According to r²SCAN, NaCaLuF6 (P3) has a G-modulus of 51 GPa and an elastic modulus (E) of 129 GPa.
At the GGA-PBEsol level, Sr3Cu2Si3 (Amm2) shows a G-modulus of 22 GPa and an elastic modulus (E) of 55 GPa.
At the r2SCAN+rVV10 level, Ca₂GeSe₄ (Pnma) shows a G-modulus of 15.6 GPa, an elastic modulus (E) of 41.2 GPa, a Poisson ratio (ν) of 0.32, a theoretical density of 3.89 g/cm3, a bulk modulus of 37.9 GPa and a universal elastic anisotropy (A_U) of 0.44.
At the r²SCAN level, ErCrB4 (Pbam) shows a G-modulus of 218 GPa, an elastic modulus (E) of 486 GPa, a Poisson ratio (ν) of 0.12, a theoretical density of 7.54 g/cm3, a bulk modulus of 209 GPa and a universal elastic anisotropy (A_U) of 0.06.
According to r2SCAN+rVV10, Y₄Bi₃ (I4̄3d) has a G-modulus of 31.0 GPa, an elastic modulus (E) of 80.1 GPa, a Poisson ratio (ν) of 0.29, a theoretical density of 7.95 g/cm3, a bulk modulus of 64.0 GPa and a universal elastic anisotropy (A_U) of 0.28.
At the r²SCAN level, Pd₃Pt₂Au (P4/mmm) shows a G-modulus of 53.7 GPa, an elastic modulus (E) of 148 GPa, a Poisson ratio (ν) of 0.38, a theoretical density of 16.2 g/cm3, a bulk modulus of 202 GPa and a universal elastic anisotropy (A_U) of 1.1.
According to r2SCAN+D4, Bi₃Sb₄ (R3̄m) has a G-modulus of 25 GPa and an elastic modulus (E) of 65 GPa.
According to r²SCAN, Zr₂Fe₃Si (P6₃/mmc) has a G-modulus of 100 GPa and an elastic modulus (E) of 245 GPa.
At the r²SCAN level, CaRhIn (P-62m) shows a G-modulus of 29.9 GPa, an elastic modulus (E) of 79.9 GPa, a Poisson ratio (ν) of 0.34, a theoretical density of 6.62 g/cm3, a bulk modulus of 80.6 GPa and a universal elastic anisotropy (A_U) of 0.40.
According to r²SCAN, BaFeGaAl₂ (P4/mmm) has a G-modulus of 50.9 GPa, an elastic modulus (E) of 119 GPa, a Poisson ratio (ν) of 0.16, a theoretical density of 4.97 g/cm3, a bulk modulus of 59.0 GPa and a universal elastic anisotropy (A_U) of 0.91.
At the r²SCAN level, TbCo₂Ge₂ (I4/mmm) shows a G-modulus of 73.9 GPa, an elastic modulus (E) of 185 GPa, a Poisson ratio (ν) of 0.25, a theoretical density of 8.86 g/cm3, a bulk modulus of 124 GPa and a universal elastic anisotropy (A_U) of 0.14.
At the r2SCAN+rVV10 level, La₂Fe₃ (P3̄m1) shows a G-modulus of 16.8 GPa, an elastic modulus (E) of 43.2 GPa, a Poisson ratio (ν) of 0.28, a theoretical density of 6.48 g/cm3, a bulk modulus of 18.2 GPa and a universal elastic anisotropy (A_U) of 3.4.
According to r²SCAN, Mg₂B₂₅ (P4̄n2) has a G-modulus of 196 GPa, an elastic modulus (E) of 446 GPa, a Poisson ratio (ν) of 0.14, a theoretical density of 2.55 g/cm3, a bulk modulus of 204 GPa and a universal elastic anisotropy (A_U) of 0.06.
According to r2SCAN+U, Fe₃OF₅ (Cmmm) has a G-modulus of 38.7 GPa, an elastic modulus (E) of 105 GPa, a Poisson ratio (ν) of 0.36, a theoretical density of 4.35 g/cm3, a bulk modulus of 122 GPa and a universal elastic anisotropy (A_U) of 1.8.
According to r²SCAN, MoSi2-type OsAl₂ has a G-modulus of 157 GPa and an elastic modulus (E) of 376 GPa.
According to r²SCAN, MoBO₃ (R3̄c) has a G-modulus of 77 GPa and an elastic modulus (E) of 205 GPa.